Within r²SCAN+rVV10, Li2HgSiTe4 (I-42m) is found to have a unit-cell volume (Z = 2) of 480.3 Å³.
Within LDA, YPtSb (F-43m) is found to have a unit cell volume (Z = 4) of 271.0 Å³ and a volume per atom of 22.58 Å³.
TiHgB (P63/mmc) was studied in r2SCAN, where its unit cell volume equals 169.8 Å³ and its number of atoms in the cell equals 12.
Within BLYP, TiRu7 (Fm-3m) is found to have a cell volume of 470.0 Å³ and a number of formula units Z of 4.
Within HSE12s, LaIrP (I4_1md) is found to have a volume of the unit cell of 244.2 Å³ and a number of formula units Z of 4.
Zr2PdAs3 (P-4m2) was studied in r2SCAN, where its unit cell volume (Z = 1) equals 113.3 Å³ and its volume per atom equals 18.89 Å³.
Within PBEsol, CsSnBi (P63mc) is found to have a unit-cell volume (6 atoms) of 253.4 Å³.
Sr2CoO3H (Immm) was studied in r2SCAN, where its unit cell volume (14 atoms) equals 170.1 Å³ and its volume per atom equals 12.15 Å³.
SrCaCu4As4 (P4mm) was studied in r2SCAN, where its unit cell volume equals 181.2 Å³ and its number of formula units Z equals 1.
SrIrGa2 (Cmcm) was studied in r2SCAN, where its unit cell volume (Z = 4) equals 343.2 Å³ and its volume per atom equals 21.45 Å³.
alpha-zirconium was studied in LAK, where its unit cell volume (2 atoms) equals 49.86 Å³.
AlN (aluminum nitride) (F-43m) was studied in LDA, where its conventional cell volume equals 82.33 Å³ and its number of atoms in the cell equals 8.